First-principles data

At the r²SCAN level, AgO (P21/c, #14) shows a ΔE(VB1–VB2) of 0.00 eV.